* AgBiSe2 (space group R-3m): PET-OMat-S (machine-learned potential) volume of the conventional unit cell (hexagonal axes, 12 atoms) 403.5 Å³, volume per atom 33.62 Å³
* Ba2 O9 Sr1 Ti3 (space group Cmmm): MACE-MPA-0 (machine-learned potential) unit-cell volume 384.7 Å³, number of atoms in the cell 30
* beta-V₂O₅: r2SCAN+rVV10 unit cell volume 156.0 Å³, number of formula units Z 2
* Cl5 Cu1 K4 (space group R3m): DFT (r2SCAN) cell volume V (hexagonal axes) 1087 Å³, number of atoms in the cell 30